DFT results

We ran PBEsol on AlIn2ScN4 [R3m] and found that its unit cell volume (hexagonal axes) is 267.4 Å³ and its number of atoms in the cell is 24.
We ran r²SCAN on IrRhBaP2 [I-4m2] and found that its unit cell volume (10 atoms) is 198.9 Å³.